DFT results

According to r2SCAN meta-GGA, MnPd14Zn (Amm2) has a formation energy relative to the convex hull of 34 meV/atom, a cohesive energy Ec of 4.04 eV per atom, a density of states at the Fermi energy of 1.06 per eV per atom, an unrenormalised electronic heat capacity coefficient of 40.0 mJ/(mol K²) and a density of 11.25 g/cm3.
At the r2SCAN meta-GGA level, glassy iron-aluminum-cobalt-boron (45 at.% Fe, 20 at.% Al, 20 at.% Co and 15 at.% B) (remark: a learned potential made the glass) shows a vibrational entropy S_vib at room temperature of 2.95 k_B per atom and a zero-point energy per atom of 49.1 meV/atom.